Computed values

RbAl(NH₂)₄ in P4/n; r2SCAN+rVV10; CV,m at 50 K: 41 J/(mol K); CV,m at 100 K: 78 J/(mol K); CV,m at 200 K: 134 J/(mol K); CV,m at 298 K: 176 J/(mol K); CV,m at 600 K: 238 J/(mol K); CV,m at 1000 K: 273 J/(mol K)
Co5B16 in Pmma; DFT-r2SCAN; CV,m at 50 K: 13 J/(mol K); CV,m at 100 K: 71 J/(mol K); CV,m at 200 K: 206 J/(mol K); CV,m at 298 K: 309 J/(mol K); CV,m at 600 K: 447 J/(mol K); CV,m at 1000 K: 494 J/(mol K)
Ca₈P₅Cl in I-4; DFT-r2SCAN; CV,m at 50 K: 77 J/(mol K); CV,m at 100 K: 202 J/(mol K); CV,m at 200 K: 298 J/(mol K); CV,m at 298 K: 325 J/(mol K); CV,m at 600 K: 343 J/(mol K); CV,m at 1000 K: 347 J/(mol K)
Fe3B7O14 in Cc; r2SCAN+U; CV,m at 50 K: 22 J/(mol K); CV,m at 100 K: 86 J/(mol K); CV,m at 200 K: 216 J/(mol K); CV,m at 298 K: 317 J/(mol K); CV,m at 600 K: 482 J/(mol K); CV,m at 1000 K: 550 J/(mol K)
L12 Mn₃Ir; DFT-r2SCAN; CV,m at 50 K: 22.0 J/(mol K); CV,m at 100 K: 58.8 J/(mol K); CV,m at 200 K: 86.0 J/(mol K); CV,m at 298 K: 93.2 J/(mol K); CV,m at 600 K: 98.0 J/(mol K); CV,m at 1000 K: 99.2 J/(mol K)
strontium thiocyanate (Sr(SCN)₂) in C2/c; DFT-r2SCAN; CV,m at 50 K: 42.7 J/(mol K); CV,m at 100 K: 80.5 J/(mol K); CV,m at 200 K: 113.4 J/(mol K); CV,m at 298 K: 130.2 J/(mol K); CV,m at 600 K: 151.9 J/(mol K); CV,m at 1000 K: 162.4 J/(mol K)
GaCrO3 in C2/c; r2SCAN+U; CV,m at 50 K: 7.5 J/(mol K); CV,m at 100 K: 28.5 J/(mol K); CV,m at 200 K: 66.0 J/(mol K); CV,m at 298 K: 88.5 J/(mol K); CV,m at 600 K: 113.5 J/(mol K); CV,m at 1000 K: 120.5 J/(mol K)
CsCeCuS3 in Cmcm; r2SCAN+rVV10; CV,m at 50 K: 49.8 J/(mol K); CV,m at 100 K: 94.2 J/(mol K); CV,m at 200 K: 130.2 J/(mol K); CV,m at 298 K: 140.4 J/(mol K); CV,m at 600 K: 147.0 J/(mol K); CV,m at 1000 K: 148.8 J/(mol K)
InAlMoO₆ in P4₂nm; DFT-r2SCAN; CV,m at 50 K: 16.2 J/(mol K); CV,m at 100 K: 54.0 J/(mol K); CV,m at 200 K: 122.4 J/(mol K); CV,m at 298 K: 162.0 J/(mol K); CV,m at 600 K: 205.2 J/(mol K); CV,m at 1000 K: 216.9 J/(mol K)
tetragonal Mo5Si3 in I4/mcm; DFT-r2SCAN; CV,m at 50 K: 25.6 J/(mol K); CV,m at 100 K: 88.0 J/(mol K); CV,m at 200 K: 152.8 J/(mol K); CV,m at 298 K: 175.2 J/(mol K); CV,m at 600 K: 192.8 J/(mol K); CV,m at 1000 K: 196.8 J/(mol K) [experiment: heat capacity = 43.095 cal/(mol K) (298 K)]
CaSn2O5 in Cmcm; DFT-r2SCAN; CV,m at 50 K: 21.6 J/(mol K); CV,m at 100 K: 61.6 J/(mol K); CV,m at 200 K: 121.6 J/(mol K); CV,m at 298 K: 153.6 J/(mol K); CV,m at 600 K: 185.6 J/(mol K); CV,m at 1000 K: 194.4 J/(mol K)
BaPr₂In₂O₇ in P4₂/mnm; DFT-r2SCAN; CV,m at 50 K: 55 J/(mol K); CV,m at 100 K: 131 J/(mol K); CV,m at 200 K: 216 J/(mol K); CV,m at 298 K: 252 J/(mol K); CV,m at 600 K: 286 J/(mol K); CV,m at 1000 K: 294 J/(mol K)
NiSiSe₃ in C2/m; r2SCAN+rVV10; CV,m at 50 K: 34.5 J/(mol K); CV,m at 100 K: 68.5 J/(mol K); CV,m at 200 K: 100.5 J/(mol K); CV,m at 298 K: 112.0 J/(mol K); CV,m at 600 K: 121.5 J/(mol K); CV,m at 1000 K: 123.5 J/(mol K)
AgSnO(AsO₄) in C2/c; DFT-r2SCAN; CV,m at 50 K: 35.2 J/(mol K); CV,m at 100 K: 76.0 J/(mol K); CV,m at 200 K: 124.8 J/(mol K); CV,m at 298 K: 151.2 J/(mol K); CV,m at 600 K: 183.2 J/(mol K); CV,m at 1000 K: 192.8 J/(mol K)
Ba2MgF6 in P-3m1; DFT-r2SCAN; CV,m at 50 K: 46.8 J/(mol K); CV,m at 100 K: 109.8 J/(mol K); CV,m at 200 K: 174.6 J/(mol K); CV,m at 298 K: 198.0 J/(mol K); CV,m at 600 K: 216.9 J/(mol K); CV,m at 1000 K: 221.4 J/(mol K)
Tm₂OS₂ in P2₁/c; DFT-r2SCAN; CV,m at 50 K: 27.5 J/(mol K); CV,m at 100 K: 62.0 J/(mol K); CV,m at 200 K: 97.0 J/(mol K); CV,m at 298 K: 110.0 J/(mol K); CV,m at 600 K: 120.5 J/(mol K); CV,m at 1000 K: 123.0 J/(mol K)